First-principles data

We ran DFT-r2SCAN on orthorhombic intermetallic Cs₂ScInSn₃ (#62) and found that its formation energy is -0.23 eV per atom.

We ran DFT-PBEsol on TiNb2B6 (R-3m) and found that its formation energy is -0.92 eV per atom.

We ran DFT-PBEsol on InAl3B2P6 (P3m1) and found that its formation energy is -0.18 eV per atom.

When rhombohedral K₅H₄F (#166) is calculated with DFT-r2SCAN, the formation energy is -0.81 eV per atom.